Calculated properties

| Crystal | Symmetry | Functional | Result |
|---|---|---|---|
| YPt7 | Fm-3m, cubic | DFT-PBEsol | unit cell volume 507.0 Å³; number of formula units Z 4 |
| Ba4Mo13O14N7 | Pmna, orthorhombic | DFT-r2SCAN | cell volume (Z = 2) 943.2 Å³ |
| TiW3N6 | P63/mcm, hexagonal | DFT-r2SCAN | cell volume (20 atoms) 221.6 Å³ |
| SrZn2YTe4 | P2/m, monoclinic | DFT-HSE06 | volume of the unit cell (8 atoms) 238.5 Å³ |
| Hf3RuN2 | Cc, monoclinic | DFT-PBE | conventional cell volume 340.3 Å³; number of formula units Z 4 |
| AuMo6S8 | R-3, rhombohedral | DFT-r2SCAN | cell volume V (hexagonal axes, Z = 3) 825.8 Å³ |
| Ir3Si | Pm-3m | SevenNet-l3i5 (machine-learned potential) | volume of the unit cell (Z = 1) 56.07 Å³ |
| Ti3Ni2Al | P4/mmm, tetragonal | r2SCAN+rVV10 | unit-cell volume 85.15 Å³; number of atoms in the cell 6 |
| Ga2TeS | R-3m | WC | conventional cell volume (hexagonal axes) 251.1 Å³; number of formula units Z 3 |
| BaNiIr2 | R3m | DFT-r2SCAN | cell volume V (hexagonal axes) 271.4 Å³; number of formula units Z 3 |
| Sc3Y2GaN6 | R3, rhombohedral | DFT-PBE | unit cell volume (hexagonal axes) 523.9 Å³; number of formula units Z 3 |
| ordered Ta0.75Nb0.25C | Pmmm, orthorhombic | DFT-PBEsol | conventional cell volume (8 atoms) 87.22 Å³ |